When La₂Nb₂Ge₂N [I4/mmm] is calculated with r²SCAN, the elastic constant C11 is 224 GPa, the elastic constant C12 is 91.1 GPa, the elastic constant C13 is 46.2 GPa, the elastic constant C33 is 149 GPa, the elastic constant C44 is 45.6 GPa and the elastic constant C66 is 70.8 GPa.
We ran r²SCAN on In4Sn3O12 [P-1] and found that its elastic constant C45 is -15.3 GPa, its elastic constant C46 is -7.4 GPa and its elastic constant C56 is -2.6 GPa.
When dilithium peroxide [P6̄2m] is calculated with r²SCAN, the elastic constant C11 is 181 GPa, the elastic constant C12 is 50.2 GPa, the elastic constant C13 is 5.9 GPa, the elastic constant C33 is 256 GPa and the elastic constant C44 is 20.5 GPa.
We ran r²SCAN on Y2Pt2Cu [Immm] and found that its elastic constant C11 is 182 GPa, its elastic constant C12 is 113 GPa, its elastic constant C13 is 87.7 GPa, its elastic constant C22 is 185 GPa, its elastic constant C23 is 78.3 GPa and its elastic constant C33 is 187 GPa.
We ran r²SCAN on Ca₄Ni₂Zn₃ [C2/m] and found that its elastic constant C44 is 23.1 GPa, its elastic constant C55 is 22.3 GPa, its elastic constant C66 is 34.3 GPa, its elastic constant C15 is -5.5 GPa, its elastic constant C25 is -5.6 GPa and its elastic constant C35 is 8.3 GPa.
We ran r²SCAN on La₂AlN₃ [C2/c] and found that its elastic constant C46 is -3.0 GPa.
We ran r²SCAN on Ca6MgGa5 [Cmmm] and found that its elastic constant C11 is 87.8 GPa, its elastic constant C12 is 3.0 GPa, its elastic constant C13 is 32.2 GPa, its elastic constant C22 is 85.8 GPa, its elastic constant C23 is 29.7 GPa and its elastic constant C33 is 48.1 GPa.
When Ho₂Ni₁₂P₇ [P6̄] is calculated with r²SCAN, the elastic constant C11 is 309 GPa, the elastic constant C12 is 146 GPa, the elastic constant C13 is 128 GPa, the elastic constant C33 is 280 GPa and the elastic constant C44 is 74.5 GPa.
When Sr₂CoO₃Cl [P2₁/m] is calculated with r2SCAN+U, the elastic constant C11 is 102 GPa, the elastic constant C12 is 89.9 GPa, the elastic constant C13 is 44.9 GPa, the elastic constant C22 is 147 GPa, the elastic constant C23 is 39.7 GPa and the elastic constant C33 is 79.8 GPa.
We ran r²SCAN on LaY₂ScP₄ [P2/m] and found that its elastic constant C11 is 162 GPa, its elastic constant C12 is 44.0 GPa, its elastic constant C13 is 55.3 GPa, its elastic constant C22 is 160 GPa, its elastic constant C23 is 56.2 GPa and its elastic constant C33 is 149 GPa.
We ran r²SCAN on AgSiF₆ [P1̄] and found that its elastic constant C44 is 31.2 GPa, its elastic constant C55 is 31.7 GPa, its elastic constant C66 is 20.6 GPa, its elastic constant C14 is -14.7 GPa, its elastic constant C15 is 8.9 GPa and its elastic constant C16 is 1.6 GPa.
We ran r²SCAN on CuB₂S₄O₁₆ [P1̄] and found that its elastic constant C44 is 50.1 GPa, its elastic constant C55 is 18.6 GPa, its elastic constant C66 is 11.9 GPa, its elastic constant C14 is -5.8 GPa, its elastic constant C15 is -2.4 GPa and its elastic constant C16 is -2.6 GPa.
We ran r²SCAN on Nb₅Au [Cmmm] and found that its elastic constant C44 is 61.6 GPa, its elastic constant C55 is 53.4 GPa and its elastic constant C66 is 74.5 GPa.
When C₁₉H₁₄N₂ [P1̄] is calculated with r2SCAN+rVV10, the elastic constant C11 is 26.0 GPa, the elastic constant C12 is 9.9 GPa, the elastic constant C13 is 10.9 GPa, the elastic constant C22 is 15.7 GPa, the elastic constant C23 is 9.8 GPa and the elastic constant C33 is 18.5 GPa.
We ran r²SCAN on K₂LiVO₄ [C2/m] and found that its elastic constant C44 is 10.3 GPa, its elastic constant C55 is 31.5 GPa, its elastic constant C66 is 25.6 GPa, its elastic constant C15 is -2.9 GPa, its elastic constant C25 is -2.4 GPa and its elastic constant C35 is -0.5 GPa.
We ran r²SCAN on RuRhGa₂ [P4/mmm] and found that its elastic constant C11 is 359 GPa, its elastic constant C12 is 151 GPa, its elastic constant C13 is 154 GPa, its elastic constant C33 is 352 GPa, its elastic constant C44 is 108 GPa and its elastic constant C66 is 107 GPa.
We ran r2SCAN+rVV10 on BaCu₂Te₂ [Pnma] and found that its elastic constant C44 is 21.8 GPa, its elastic constant C55 is 24.3 GPa and its elastic constant C66 is 29.5 GPa.
When PtCu [P4/mmm] is calculated with r²SCAN, the elastic constant C11 is 320 GPa, the elastic constant C12 is 164 GPa, the elastic constant C13 is 188 GPa, the elastic constant C33 is 233 GPa, the elastic constant C44 is 92.6 GPa and the elastic constant C66 is 52.2 GPa.
We ran r²SCAN on potassium tetrachromate [Pc] and found that its elastic constant C11 is 32.8 GPa, its elastic constant C12 is 5.5 GPa, its elastic constant C13 is 12.3 GPa, its elastic constant C22 is 30.6 GPa, its elastic constant C23 is 9.4 GPa and its elastic constant C33 is 27.9 GPa.
We ran r²SCAN on TiCoRhPt [Pmmm] and found that its elastic constant C11 is 351 GPa, its elastic constant C12 is 164 GPa, its elastic constant C13 is 177 GPa, its elastic constant C22 is 283 GPa, its elastic constant C23 is 174 GPa and its elastic constant C33 is 338 GPa.
We ran r²SCAN on Sc3Se2 [Pnma] and found that its elastic constant C44 is 74.5 GPa, its elastic constant C55 is 51.6 GPa and its elastic constant C66 is 68.9 GPa.
We ran r²SCAN on Na₄MoO₅ [P1̄] and found that its elastic constant C24 is 0.4 GPa, its elastic constant C25 is 1.4 GPa, its elastic constant C26 is 10.3 GPa, its elastic constant C34 is 6.8 GPa, its elastic constant C35 is 8.5 GPa and its elastic constant C36 is -6.2 GPa.
When Ag₂CdSnSe₂S₂ [C2] is calculated with r2SCAN+rVV10 and r2SCAN, the elastic constant C11 is 70.6 GPa, the elastic constant C12 is 49.3 GPa, the elastic constant C13 is 45.3 GPa, the elastic constant C22 is 61.9 GPa, the elastic constant C23 is 51.6 GPa and the elastic constant C33 is 71.4 GPa.
We ran r2SCAN+rVV10 on AgGe2Te3 [Immm] and found that its elastic constant C44 is 19.7 GPa, its elastic constant C55 is 31.6 GPa and its elastic constant C66 is 23.6 GPa.